orthorhombic magnesium tin nitride, interstitial H atom by DD-RSH-CAM → (+/0) thermodynamic transition level above the valence band edge 2.68 eV, donor ionization energy (+/0) 0.03 eV